Formula & Functional & Remark & Hole barrier [eV] \\
\hline
Sb$_{3}$Cd/amorphous ZrO$_{2}$ & r²SCAN with HSE06 band edges & a learned potential made the glass; doubtful & 3.562 \\
largely disordered V3La on amorphous ZrO2 with 2 O/nm² between them & r²SCAN with HSE06 band edges & a learned potential made the glass; doubtful & 4.375 \\
largely disordered CaW/amorphous HfO$_{2}$, with 2 interfacial O atoms per nm² & r²SCAN with HSE06 band edges & a learned potential made the glass; doubtful & 4.519 \\
crystalline WZrC$_{2}$/amorphous HfO$_{2}$ & r²SCAN with HSE06 band edges & a learned potential made the glass; doubtful & 3.775 \\
Be$_{3}$Mo/amorphous Al$_{2}$O$_{3}$ & r²SCAN with HSE06 band edges & a learned potential made the glass; doubtful & 4.555 \\
crystalline Hf3NbN4 on amorphous Al2O3 & r²SCAN with HSE06 band edges & a learned potential made the glass; doubtful & 3.519 \\
largely disordered PdTi/amorphous ZrO$_{2}$, with 7 interfacial O atoms per nm² & r²SCAN with HSE06 band edges & a learned potential made the glass; doubtful & 3.999 \\
amorphous Hf$_{0.9}$Y$_{0.1}$O$_{1.95}$ on a 4H-SiC substrate & r²SCAN with hybrid band edges & a learned potential made the glass & 2.115 \\